Computed values

NbTi3N4 (R-3m, no. 166)
functional: isotropic Eliashberg theory in r2SCAN
isotropic Eliashberg Tc: 3.5 K

Ti6Nb2CN7 (R-3m), spin-orbit: if heavy
functional: isotropic Eliashberg theory in r2SCAN
isotropic Eliashberg Tc: 17.2 K